{"compound": "Sr3NiScO6", "space_group": "C2/c", "method": "r2SCAN+U", "VBM offset between the two spin channels [eV]": 0.81, "E_CBM(opposite spin) − E_CBM [eV]": 1.54}
{"compound": "CoMn2O6", "space_group": "C2/m", "method": "r2SCAN+U+rVV10", "VBM offset between the two spin channels [eV]": 0.23, "E_CBM(opposite spin) − E_CBM [eV]": 0.20}
{"compound": "AmTa2O7", "space_group": "C2/m", "method": "r2SCAN meta-GGA", "VBM offset between the two spin channels [eV]": 0.52, "E_CBM(opposite spin) − E_CBM [eV]": 2.17}
{"compound": "UCdNa2Se4", "space_group": "P2/m", "method": "r2SCAN+rVV10", "VBM offset between the two spin channels [eV]": 1.03, "E_CBM(opposite spin) − E_CBM [eV]": 0.84}
{"compound": "CoMg2K3F9", "space_group": "P-3m1", "method": "r2SCAN+U", "VBM offset between the two spin channels [eV]": 0.96, "E_CBM(opposite spin) − E_CBM [eV]": 1.56}
{"compound": "CoBaF4", "space_group": "I4/mcm", "method": "r2SCAN+U", "VBM offset between the two spin channels [eV]": 0.36, "E_CBM(opposite spin) − E_CBM [eV]": 0.78}
{"compound": "Ba2CaF8", "space_group": "Cm", "method": "r2SCAN meta-GGA", "VBM offset between the two spin channels [eV]": 0.08, "E_CBM(opposite spin) − E_CBM [eV]": 6.77}
{"compound": "Rh5MnSe8", "space_group": "F-43m", "method": "r2SCAN meta-GGA", "VBM offset between the two spin channels [eV]": 0.03, "E_CBM(opposite spin) − E_CBM [eV]": 0.43}